{"formula": "CdGa4As4S", "sg": "R3m", "case": "O on As's site, site 3a at 0 0 0.05", "xc": "r²SCAN with HSE06 band edges", "remark": "further charges may be stable", "zero phonon line (hole capture at charge -1) [eV]": 0.71, "relaxation energy (hole capture at charge -1) [eV]": 0.54, "mean phonon energy (hole capture at charge -1) [meV]": 26, "classical barrier to nonradiative capture (hole capture at charge -1) [eV]": 0.01}
{"formula": "trigonal Ca₂MgO₃", "sg": "P3̄m1", "case": "europium substitutional on calcium (Eu_Ca)", "xc": "r²SCAN with HSE06 band edges", "zero phonon line (hole capture at charge 0) [eV]": 3.27}